RbZn2(BO3)Br2 (R32), at 300 K by r2SCAN => isochoric heat capacity 1.38 MJ/(m³ K)
NZP-type calcium titanium phosphate, temperature: 300 K by r2SCAN => isochoric heat capacity 2.08 MJ/(m³ K)